First-principles data

| Crystal | Space group | Functional | Result |
|---|---|---|---|
| orthorhombic NbRu<sub>3</sub>Al<sub>2</sub> | Cmmm | DFT (r2SCAN) | volume of the unit cell 169.6 Å³; number of formula units Z 2; volume per atom 14.14 Å³ |
| monoclinic TlLuGeSe<sub>3</sub> | P2<sub>1</sub>/m | r2SCAN+rVV10 | volume of the unit cell (12 atoms) 334.7 Å³ |
| tetragonal InGaBi<sub>2</sub> | I-42d | r2SCAN+rVV10 | volume of the unit cell (16 atoms) 552.3 Å³ |
| cubic perovskite BaSnO<sub>3</sub> | - | DFT (LDA) | volume of the unit cell (5 atoms) 68.49 Å³ |
| Sr4IrGe | C2/c | DFT (r2SCAN) | volume of the unit cell (24 atoms) 806.6 Å³ |
| CsCl-type PdCa | - | DFT (PBE) | volume of the unit cell 44.10 Å³; number of formula units Z 1; volume per atom 22.05 Å³ |
| cubic Os<sub>2</sub>TiSi | Fm-3m | DFT (r2SCAN) | volume of the unit cell (Z = 4) 216.3 Å³ |
| PtSnO4 | I41md | DFT (r2SCAN) | volume of the unit cell 275.8 Å³; number of formula units Z 4 |